DFT results

| formula | space group | theory | remark | result |
|---|---|---|---|---|
| Ti2Ru | I4/mmm, #139 | r2SCAN meta-GGA | - | lowest optical phonon at the zone centre (negative if imaginary) 209.6 cm⁻¹; mean linear thermal expansion coefficient at 300 K 7.879 10⁻⁶/K; thermal expansion coefficient across the c axis at 300 K 7.585 10⁻⁶/K; thermal expansion coefficient along the c axis at 300 K 8.467 10⁻⁶/K; mean Grüneisen parameter at 300 K 1.606; heat capacity at constant pressure at 300 K 71.34 J/(mol K) |
| ScCuAgF6 | C2/c, #15 | r2SCAN meta-GGA | - | isochoric heat capacity (50 K) 54.9 J/(mol K); isochoric heat capacity (100 K) 108.0 J/(mol K); isochoric heat capacity (200 K) 169.2 J/(mol K); isochoric heat capacity (298 K) 194.4 J/(mol K); isochoric heat capacity (600 K) 216.0 J/(mol K); isochoric heat capacity (1000 K) 221.4 J/(mol K) |
| VHf2CN2 | Imm2, #44 | PBEsol+DMFT | not the ground state | electronic heat capacity coefficient γ 13.872 mJ/(mol K²) |
| NiCo3 | P63/mmc, #194 | PBEsol+DMFT | - | electronic heat capacity coefficient γ 83.72 mJ/(mol K²) |
| Fe14MoSi | Cmmm, #65 | r2SCAN meta-GGA | - | energy above hull 59 meV/atom; cohesive energy 4.74 eV/atom; states at Fermi level 0.60 per eV per atom; unenhanced Sommerfeld coefficient 22.6 mJ/(mol K²); density 7.93 g/cm³ |
| IrTiAs | P-62m, #189 | PBEsol+DMFT | - | electronic heat capacity coefficient γ 7.164 mJ/(mol K²) |
| MoVS2TeSe | Pm, #6 | PBEsol+DMFT | - | electronic heat capacity coefficient γ 19.866 mJ/(mol K²) |
| Sn3Pt4Ba2As | P-4m2, #115 | r2SCAN meta-GGA | - | energy above hull 69 meV/atom; cohesive energy 4.78 eV/atom; states at Fermi level 0.50 per eV per atom; unenhanced Sommerfeld coefficient 11.9 mJ/(mol K²); density 10.44 g/cm³; formation energy with spin-orbit coupling -0.805 eV/atom |